[r2SCAN] trilithium tantalate (Li3TaO4) (P2/c, #13): vibrational entropy (50 K) = 6.4 J/(mol K), vibrational entropy (100 K) = 26.4 J/(mol K), vibrational entropy (200 K) = 83.2 J/(mol K), vibrational entropy (298 K) = 136.0 J/(mol K), vibrational entropy (600 K) = 255.2 J/(mol K), vibrational entropy (1000 K) = 352.0 J/(mol K)
[r2SCAN] thiospinel Co2MnS4: vibrational entropy (50 K) = 7.0 J/(mol K), vibrational entropy (100 K) = 32.9 J/(mol K), vibrational entropy (200 K) = 100.8 J/(mol K), vibrational entropy (298 K) = 156.8 J/(mol K), vibrational entropy (600 K) = 269.5 J/(mol K), vibrational entropy (1000 K) = 357.0 J/(mol K)
[r2SCAN] D019 InTi3 (P6_3/mmc, #194): vibrational entropy (50 K) = 7.6 J/(mol K), vibrational entropy (100 K) = 34.4 J/(mol K), vibrational entropy (200 K) = 85.6 J/(mol K), vibrational entropy (298 K) = 121.6 J/(mol K), vibrational entropy (600 K) = 188.8 J/(mol K), vibrational entropy (1000 K) = 239.2 J/(mol K)
[r2SCAN] Ba2CuZnO2Se2 (P3m1): vibrational entropy (50 K) = 41.6 J/(mol K), vibrational entropy (100 K) = 112.0 J/(mol K), vibrational entropy (200 K) = 216.8 J/(mol K), vibrational entropy (298 K) = 287.2 J/(mol K), vibrational entropy (600 K) = 420.8 J/(mol K), vibrational entropy (1000 K) = 521.6 J/(mol K)
[r2SCAN] GdHO5S (P2_1/c, #14): vibrational entropy (50 K) = 11.2 J/(mol K), vibrational entropy (100 K) = 38.4 J/(mol K), vibrational entropy (200 K) = 91.2 J/(mol K), vibrational entropy (298 K) = 136.0 J/(mol K), vibrational entropy (600 K) = 237.6 J/(mol K), vibrational entropy (1000 K) = 326.4 J/(mol K)
[r²SCAN+U] Co3MgMnO8 (C2, #5): vibrational entropy (50 K) = 5 J/(mol K), vibrational entropy (100 K) = 26 J/(mol K), vibrational entropy (200 K) = 95 J/(mol K), vibrational entropy (298 K) = 170 J/(mol K), vibrational entropy (600 K) = 352 J/(mol K), vibrational entropy (1000 K) = 508 J/(mol K)
[r2SCAN] L12 NbRh3: vibrational entropy (50 K) = 6.8 J/(mol K), vibrational entropy (100 K) = 34.8 J/(mol K), vibrational entropy (200 K) = 88.0 J/(mol K), vibrational entropy (298 K) = 124.4 J/(mol K), vibrational entropy (600 K) = 192.0 J/(mol K), vibrational entropy (1000 K) = 242.4 J/(mol K)
[r2SCAN] MgO6PdTe (P-31c, #163): vibrational entropy (50 K) = 5.4 J/(mol K), vibrational entropy (100 K) = 27.0 J/(mol K), vibrational entropy (200 K) = 83.7 J/(mol K), vibrational entropy (298 K) = 139.5 J/(mol K), vibrational entropy (600 K) = 269.1 J/(mol K), vibrational entropy (1000 K) = 377.1 J/(mol K)
[r2SCAN] Ga3Pt2 (P-3m1, #164): vibrational entropy (50 K) = 28.5 J/(mol K), vibrational entropy (100 K) = 78.5 J/(mol K), vibrational entropy (200 K) = 151.5 J/(mol K), vibrational entropy (298 K) = 198.0 J/(mol K), vibrational entropy (600 K) = 283.5 J/(mol K), vibrational entropy (1000 K) = 347.0 J/(mol K)
[r2SCAN] LiO8Ta3 (C2/c, #15): vibrational entropy (50 K) = 16 J/(mol K), vibrational entropy (100 K) = 55 J/(mol K), vibrational entropy (200 K) = 146 J/(mol K), vibrational entropy (298 K) = 227 J/(mol K), vibrational entropy (600 K) = 403 J/(mol K), vibrational entropy (1000 K) = 548 J/(mol K)
[r²SCAN+rVV10] FeSe2V (P-4m2, #115): vibrational entropy (50 K) = 14.8 J/(mol K), vibrational entropy (100 K) = 44.0 J/(mol K), vibrational entropy (200 K) = 94.8 J/(mol K), vibrational entropy (298 K) = 130.0 J/(mol K), vibrational entropy (600 K) = 197.2 J/(mol K), vibrational entropy (1000 K) = 247.6 J/(mol K)
[r2SCAN] tungsten digermanide (WGe2) (I4/mmm, #139): vibrational entropy (50 K) = 5.4 J/(mol K), vibrational entropy (100 K) = 26.7 J/(mol K), vibrational entropy (200 K) = 66.0 J/(mol K), vibrational entropy (298 K) = 93.3 J/(mol K), vibrational entropy (600 K) = 143.7 J/(mol K), vibrational entropy (1000 K) = 181.5 J/(mol K)